First-principles data

Formula & Space group & Functional & Unit cell volume (6 atoms) [Å³] \\
\hline
HfZr2N3 & P-3m1 & LAK & 73.14 \\